Computed values

aragonite-type strontium carbonate, S_O center, site 4c at 0.1 0.25 0.59 by DFT-HSE06 → (+/0) level relative to the valence band maximum 0.73 eV, donor ionization energy (+/0) 5.72 eV
Cu2 Mg1 S4 Si1 (space group Pmn21), Co_Mg center by DFT-HSE06 → acceptor ionization energy (0/−) 2.01 eV, (0/−) level's depth below the conduction band minimum 1.05 eV
Sr2V2O7 (space group C2/m), Si on V's site by r²SCAN with HSE06 band edges (remark: further charges may be stable) → acceptor ionization energy (0/−) 1.74 eV, (0/−) level's depth below the conduction band minimum 3.15 eV
glassy HfO2, N_O center, mean over sites by DFT-HSE06 (remark: this method failed its lab check; a learned potential made the glass) → (+/0) level relative to the valence band maximum 2.15 eV, donor ionization energy (+/0) 3.47 eV, acceptor ionization energy (0/−) 1.89 eV, (0/−) level's depth below the conduction band minimum 3.73 eV, (+/−) level relative to the valence band maximum 2.02 eV, (+/−) level's depth below the conduction band minimum 3.60 eV
ordered Ga0.2Al0.8Sb (space group Imm2), V_Sb center, site 2b at 0 0.5 0.75 by DD-RSH-CAM (remark: further charges may be stable) → (−/3−) level relative to the valence band maximum 1.15 eV
Cd2 Hg1 Se3 (space group Cc), V_Hg center by r²SCAN+rVV10 with HSE06 band edges (remark: further charges may be stable) → (2+/0) level relative to the valence band maximum 0.28 eV, (2+/0) level's depth below the conduction band minimum 0.66 eV, (0/2−) level relative to the valence band maximum 0.37 eV, (0/2−) level's depth below the conduction band minimum 0.56 eV
zinc-blende gallium antimonide, (Ga_Sb–Zn_Ga) defect complex by DFT-r2SCAN → (−/2−) level relative to the valence band maximum 0.44 eV
indium niobate (space group C2/m), In_Nb center by r²SCAN with HSE06 band edges (remark: further charges may be stable) → acceptor ionization energy (0/−) 1.30 eV, (0/−) level's depth below the conduction band minimum 3.76 eV, (−/2−) level relative to the valence band maximum 2.06 eV, (−/2−) level's depth below the conduction band minimum 2.99 eV